Simulation summary

monoclinic Si$_{2}$O$_{3}$Te (P2$_{1}$) was studied in r2SCAN+rVV10, where its total spin moment per formula unit equals 0.00 μB.
Within r2SCAN, Li9Cr2N7 (P1) is found to have a magnetic moment of 0.00 μB per formula unit.